The (001) facet of titanium tantalum carbide (Ti₂Ta₂C₃) [C2/m] was studied in the study of adsorption in HSE06 (starting from r²SCAN's structures), where its CO adsorption energy (HSE06) equals -2.091 eV.
thallium strontium cadmium chloride (Tl₂SrCdCl₆) [R-3] was studied in r²SCAN+rVV10, where its VB1–VB2 splitting equals 0.00 eV.
Within r²SCAN, the Na-Sr compound NaSr₂ [I4/mmm] is found to have a plasma energy ħω_p of 3.72 eV, an rms band velocity at the Fermi level of 6.05 ×10⁵ m/s, a resistivity–mean free path product (ρλ) of 22.5 ×10⁻¹⁶ Ω m², a lowest free-carrier plasma energy of 3.67 eV, a maximum plasma frequency of 3.81 eV and a resistivity scaling figure of merit ρλ for the best axis of 21.9 ×10⁻¹⁶ Ω m².
Within r²SCAN, Sr2Ag4InGa3 [P-4m2] is found to have a Sr 4d projected DOS at the Fermi level (states/eV per Sr atom) of 0.54, an Ag 4d projected DOS at the Fermi level (states/eV per Ag atom) of 0.068, an In 5s projected DOS at the Fermi level (states/eV per In atom) of 0.059, an In 5p projected DOS at the Fermi level (states/eV per In atom) of 0.48, a Ga 4s projected DOS at the Fermi level (states/eV per Ga atom) of 0.043 and a Ga 4p projected DOS at the Fermi level (states/eV per Ga atom) of 0.67.
Y3Pd4Sn [Pm] was studied in r²SCAN, where its energy width ΔE of the hyperbolic window equals 0.00 eV and its mean interband ε″ (800–2500 nm) equals 38.
CuAsO₃ [R-3] was studied in r²SCAN, where its absolute value of the nuclear quadrupole coupling constant of arsenic equals 13.8 MHz, its highest zero-field quadrupole resonance frequency of the As nuclei equals 6.89 MHz, its zz component of the O electric-field-gradient tensor in its principal axis system equals -11.4 ×10²¹ V/m², its quadrupole asymmetry parameter for oxygen equals 0.76, its absolute value of the nuclear quadrupole coupling constant of oxygen equals 7.05 MHz and its highest zero-field quadrupole resonance frequency of the O nuclei equals 1.94 MHz.
Within AFQMC, AgBeAs [P63/mmc] is found to have a crystal binding energy relative to isolated atoms of 3.075 eV/atom.
Within r²SCAN, the 119Sn Mössbauer resonance in Mg-Au-Sn compound Mg₄Au₂Sn [R-3m] is found to have a Sn Mössbauer shift δ (w.r.t. CaSnO₃ or SnO₂) of 2.31 mm/s, a quadrupole splitting ΔEQ of Sn of -0.75 mm/s, a zz component of the Sn electric-field-gradient tensor in its principal axis system of 8.99 ×10²¹ V/m² and a quadrupole asymmetry parameter for tin of 0.00.